First-principles data

Within r2SCAN, Sc2Ti2O5S2 [I4/mmm] is found to have a nearest neighbours (Ti–O) of 1.80 Å, a nearest neighbours (Sc–O) of 2.33 Å and a nearest neighbours (Sc–S) of 2.74 Å.